First-principles data

Calculations on ScIn2P3S12 (I-4) with r2SCAN+rVV10 yield a unit cell volume of 865.4 Å³ and a number of atoms in the cell of 36.

Calculations on Cd$_{3}$HgS$_{2}$Te$_{2}$ (R3m) with r2SCAN+rVV10 yield a unit cell volume (hexagonal axes) of 711.9 Å³ and a number of atoms in the cell of 24.

Calculations on LuFe$_{4}$Si$_{2}$ (P4$_{2}$/mnm) with r2SCAN yield a unit cell volume of 195.3 Å³ and a number of atoms in the cell of 14.

Calculations on chalcopyrite AgGaSe2 (I-42d) with SevenNet-0 (machine-learned potential) yield a unit cell volume of 413.0 Å³ and a number of atoms in the cell of 16.

Calculations on Cu2ZnGeS2Te2 (C2) with SevenNet-l3i5 (machine-learned potential) yield a unit cell volume of 372.1 Å³ and a number of formula units Z of 2.

Calculations on SmScF$_{6}$ (Imma) with PBE yield a unit cell volume (32 atoms) of 782.1 Å³.

With Stillinger-Weber (force field), we obtain for Hg5S2Se2Te (R3m) a unit cell volume (hexagonal axes) of 834.4 Å³ and a number of formula units Z of 3.

With r2SCAN, we obtain for MgPt$_{2}$Cu (I4/mmm) a unit cell volume of 115.4 Å³ and a number of atoms in the cell of 8.

With r2SCAN+rVV10, we obtain for C$_{6}$H$_{6}$ClNO$_{2}$ (P2$_{1}$/m) a unit cell volume (Z = 2) of 334.7 Å³.

Calculations on NbSe3 (P21/m) with r2SCAN+rVV10 yield a unit cell volume (Z = 2) of 170.9 Å³.

With r2SCAN+D4, we obtain for fluorite-type AuGa$_{2}$ a unit cell volume of 223.8 Å³ and a number of formula units Z of 4.

With PET-OMAD-S (machine-learned potential), we obtain for CoGe$_{2}$ (Fm$\bar{3}$m) a unit cell volume (12 atoms) of 173.2 Å³.